According to r2SCAN meta-GGA, AlGa<sub>2</sub>Sb<sub>3</sub> (Cm, #8) has a unit cell volume (24 atoms) of 697.4 Å³.

At the r²SCAN+rVV10 level, Au<sub>2</sub>NiAs<sub>2</sub> (P2<sub>1</sub>/c, #14) shows a cell volume V (Z = 6) of 507.3 Å³.

According to rev-vdW-DF2, BI<sub>3</sub> (boron triiodide) (P6<sub>3</sub>/m, #176) has a volume of the conventional unit cell (Z = 2) of 301.8 Å³.

According to MS2, RhYLiSb (F-43m, #216) has a cell volume of 286.1 Å³ and a number of atoms in the cell of 16.